orthorhombic Ag2 Cu4 Pt1 (#44)
functional: r2SCAN
unit cell volume (Z = 2): 193.0 Å³